| crystal | symmetry | method | absorption cross section per particle volume (C_abs/V) for a small sphere immersed in water, 400 to 700 nm [μm²/μm³] | absorption cross section per particle volume (C_abs/V) for a small sphere immersed in water, 700 to 1350 nm [μm²/μm³] |
|---|---|---|---|---|
| La8ZnGa2 | C2/m | r2SCAN | 14 | 3.7 |
| Na2RaSn | Pmmn | r2SCAN | 22 | 3.4 |
| NaMo3S3 | P63/m | r2SCAN | 5.2 | 0.90 |
| Ca6ScS8 | Fm-3m | r2SCAN | 0.44 | 6.2 |
| Ba2RhIrSn4 | Amm2 | r2SCAN | 19 | 9.3 |
| Ca3Au | Cmcm | r2SCAN | 66 | 6.1 |
| YAuAl3 | I4mm | r2SCAN | 12 | 4.1 |
| BaY2Rh9 | R-3m | r2SCAN | 13 | 3.3 |